Computed values

KSb (space group P2_1/c) | r²SCAN | unit cell volume: 617.3 Å³ | number of formula units Z: 8
KVSi2O6 (space group C2/c) | r2SCAN+U | volume of the unit cell (40 atoms): 457.2 Å³ | volume per atom: 11.43 Å³
Al2C (space group P63/mmc) | r²SCAN | volume of the conventional unit cell: 78.74 Å³ | number of atoms in the cell: 6
Ba4Ni2ScRuO12 (space group R3m) | r2SCAN+U | cell volume V (hexagonal axes, Z = 3): 802.2 Å³
L12 YPt3 (space group Pm-3m) | GGA-PBEsol | cell volume V: 66.98 Å³ | number of formula units Z: 1 | volume per atom: 16.74 Å³
SnSiO3 (space group P2/c) | r2SCAN+rVV10 | volume of the conventional unit cell: 870.0 Å³ | number of atoms in the cell: 60 | volume per atom: 14.50 Å³
SnPb3Se4 (space group Pm-3m) | GGA-PBEsol | cell volume V (Z = 1): 223.5 Å³ | volume per atom: 27.94 Å³
SrFeF4 (space group Cmc21) | PBE+U | volume of the unit cell: 358.8 Å³ | number of formula units Z: 4